Computed values

- ZnGaAlSe4 (I-4): r2SCAN shifted to the HSE06 gap direct optical absorption onset E_onset at 1 μm⁻¹ 3.03 eV, calculated excess of the optical onset over the energy gap 0.03 eV, direct optical absorption onset E_onset at 10 μm⁻¹ 3.75 eV, direct-transition absorption coefficient α(589 nm) 0.00 per μm, ideal solar cell efficiency for a 0.5 μm thick absorber with direct absorption only 4.2 %